DFT results

r²SCAN+rVV10 gives Ge₁₇Se₂ [R-3m] a unit cell volume (hexagonal axes) of 1314 Å³ and a number of atoms in the cell of 57. r2SCAN gives Au₂ScRuO₆ [Pmma] a unit cell volume of 251.0 Å³, a number of atoms in the cell of 20 and a volume per atom of 12.55 Å³. HSE06 predicts that HfCu2Zn [P4/mmm] has a unit cell volume of 60.36 Å³ and a number of formula units Z of 1. r2SCAN predicts that LaZr₅ [P-6m2] has a unit cell volume of 150.6 Å³ and a number of formula units Z of 1. PBEsol gives Al₄Si₃GeO₁₄ [R-3m] a unit cell volume (hexagonal axes) of 574.0 Å³, a number of atoms in the cell of 66 and a volume per atom of 8.697 Å³. PBEsol predicts that K2NiF4-type Rb₂ZnF₄ [I4/mmm] has a unit cell volume of 232.9 Å³ and a number of formula units Z of 2. PBEsol gives Ti2TaAl3 [P-3m1] a unit cell volume of 96.19 Å³ and a number of formula units Z of 1. LDA+SOC gives SnCdO₂ [P4mm] a unit cell volume of 64.14 Å³ and a number of formula units Z of 1. r²SCAN+rVV10 gives Zn2AuGaTe4 [I-42m] a unit cell volume (16 atoms) of 460.3 Å³. RPBE gives hexagonal Li3P [P63/mmc] a unit cell volume (Z = 2) of 122.3 Å³. HSEsol gives KAu₅S₄ [I4/m] a unit cell volume of 542.6 Å³, a number of formula units Z of 2 and a volume per atom of 27.13 Å³. r2SCAN gives CsPt₉CuSiAs₂ [Amm2] a unit cell volume (28 atoms) of 513.0 Å³. r2SCAN gives Ba3LaWAs5 [P-1] a unit cell volume (40 atoms) of 1303 Å³. r²SCAN+rVV10 gives Cu₅As [Cmmm] a unit cell volume (Z = 2) of 145.4 Å³. LDA predicts that Re₂FeSn₃ [Cmmm] has a unit cell volume of 226.8 Å³, a number of atoms in the cell of 12 and a volume per atom of 18.90 Å³. r²SCAN+U gives ScV₃O₉ [C2/c] a unit cell volume of 855.9 Å³, a number of formula units Z of 4 and a volume per atom of 16.46 Å³.